α-PbO2-type tin(IV) oxide (Pbcn, no. 60), -3% biaxial strain in the (100) plane by SOGGA → hole effective mass (harmonic mean over directions) 1.273 m₀, median ħω of optical transitions 8.589 eV, strain energy 15.12 meV/atom, average in-plane normal stress (+ tensile, − compressive) -6.723 GPa
orthorhombic Hg3Mg2SeSTe3 (C2221, no. 20), on the lattice of Mg2Cd3SeSTe3 by TASK → hole effective mass (harmonic mean over directions) 0.352 m₀
tetragonal PtCa2H4 (I4/mmm, no. 139) by LAK → hole effective mass (harmonic mean over directions) 0.390 m₀
trigonal SnInNaF6 (P312, no. 149) by MS-B86bl → hole effective mass (harmonic mean over directions) 1.631 m₀
triclinic Ba3As2P4N8O6 (P-1, no. 2) by r2SCAN (remark: doubtful) → hole effective mass (harmonic mean over directions) 1.550 m₀
BaSr3H4P4 (Imm2) by MS-PBEl → hole effective mass (harmonic mean over directions) 0.544 m₀
GaAlB2N4 (R3m) by optB86b-vdW → hole effective mass (harmonic mean over directions) 0.645 m₀
SrGeAs2O8 (C2/m) by mTASK (remark: doubtful) → hole effective mass (harmonic mean over directions) 2.072 m₀